Simulation summary

[HSE06+SOC] rhombohedral ordered In0.5Al0.5As (R3m), holes: (S²σ/τ)_max at T = 300 K = 5.8 ×10¹⁰ W/(m K² s), (S²σ/τ)_max at T = 600 K = 20 ×10¹⁰ W/(m K² s), (S²σ/τ)_max at T = 900 K = 39 ×10¹⁰ W/(m K² s)